Within RPBE, HfNi4P2 (P42/mnm) (remark: +0.20 eV on another face) is found to have an adsorption energy of CH3 by RPBE of 0.55 eV.